[LDA] MgY₃O (Pm-3m): formation enthalpy = -1.42 eV per atom